DFT-PBE gives Co16Ta6GeSi6 (Fm-3m, no. 225) a net magnetic moment of 0.00 μB/formula unit.
DFT-r2SCAN predicts that Rh12Sr2As7 (P-6, no. 174) has a net magnetic moment of 0.00 μB/formula unit.
DFT (LDA) predicts that PtRhCo2 (R-3m) (remark: another spin order may be lower) has a net magnetic moment of 4.64 μB/formula unit.
DFT-r2SCAN predicts that HfTi4InGaC3 (R3m) has a net magnetic moment of 0.00 μB/formula unit.
DFT-PBEsol gives In3Ru4Zr6 (I4/mmm, no. 139) a net magnetic moment of 0.00 μB/formula unit.
DFT-r2SCAN predicts that Pd3Mg2Y (P-3m1, no. 164) has a net magnetic moment of 0.00 μB/formula unit.
DFT-r2SCAN gives Au2CaBa4O8 (I4/mmm, no. 139) a net magnetic moment of 0.00 μB/formula unit.
PBE+U predicts that IrFe2NiO6 (P-1, no. 2) (remark: another spin order may be lower) has a net magnetic moment of 1.0 μB/formula unit.
DFT-PBEsol predicts that PdCo4Pt (P3m1, no. 156) (remark: another spin order may be lower) has a net magnetic moment of 7.41 μB/formula unit.
HISS gives InCoSc2 (P4/mmm, no. 123) (remark: doubtful) a net magnetic moment of 1.1 μB/formula unit.
DFT-HSE06 predicts that Fe3LaSr2O9 (P-3m1, no. 164) (remark: other calculations of this phase find no net moment) has a net magnetic moment of 12.99 μB/formula unit.
DFT-PBEsol gives ScPtCu (Cmcm) a net magnetic moment of 0.00 μB/formula unit.
DFT-HSE06 gives Sn2CuLiTe3 (R3m, no. 160) a net magnetic moment of 0.00 μB/formula unit.
BEEF-vdW predicts that Co4La2SrBaO10 (I4/mmm, no. 139) (remark: another spin order may be lower) has a net magnetic moment of 10.36 μB/formula unit.
DFT-r2SCAN predicts that Ti3C2N (P-3m1) has a net magnetic moment of 0.00 μB/formula unit.
DFT (LDA) predicts that PbHgNiFe (P4mm, no. 99) (remark: another spin order may be lower) has a net magnetic moment of 2.73 μB/formula unit.
r²SCAN+rVV10 predicts that Zn2Au4Dy3 (Pnma, no. 62) (remark: 4f moments left out) has a net magnetic moment of 0.00 μB/formula unit.
DFT-r2SCAN gives V5TlSe8 (Cm, no. 8) a net magnetic moment of 10.00 μB/formula unit.
DFT-HSE06 predicts that NiNb2O6 (P42/mnm) (remark: other calculations of this phase find no net moment) has a net magnetic moment of 2.00 μB/formula unit.
r²SCAN+rVV10 predicts that WO3 (Pnma) has a net magnetic moment of 0.00 μB/formula unit.
DFT-PBEsol gives Mn2PdPt (C2/m, no. 12) (remark: not the ground state) a net magnetic moment of 8.19 μB/formula unit.
r²SCAN+U gives NiMgO3 (R-3, no. 148) a net magnetic moment of 0.00 μB/formula unit.
DFT-PBEsol gives NbVO4 (Pmc21) (remark: another spin order may be lower) a net magnetic moment of 2.00 μB/formula unit.
rev-vdW-DF2 gives Li2Cs3GeAsP2 (Cm, no. 8) a net magnetic moment of 0.00 μB/formula unit.
DFT-HSE06 gives tetragonal TiBaO3 (P4mm, no. 99) a net magnetic moment of 0.00 μB/formula unit.
DFT-r2SCAN gives CrTl3O3 (P6_3/m, no. 176) a net magnetic moment of 0.00 μB/formula unit.
DFT-PBEsol predicts that Pu2O2Te (P-3m1, no. 164) (remark: another spin order may be lower) has a net magnetic moment of 10.0 μB/formula unit.
BLYP predicts that Ti5Ge3 (P63/mcm) has a net magnetic moment of 0.00 μB/formula unit.
DFT-r2SCAN predicts that Ni2RbS2 (I4/mmm, no. 139) (remark: the magnetic order is undecided) has a net magnetic moment of 2.92 μB/formula unit.
DFT-r2SCAN gives MnCoYBaO5 (Pm, no. 6) a net magnetic moment of 1.61 μB/formula unit.
PBE+U predicts that Ni2PO5 (I4_1/amd, no. 141) (remark: other calculations of this phase find no net moment) has a net magnetic moment of 3.00 μB/formula unit.
r²SCAN-L predicts that AuRu2Co (P4/mmm, no. 123) (remark: doubtful; another spin order may be lower) has a net magnetic moment of 2.06 μB/formula unit.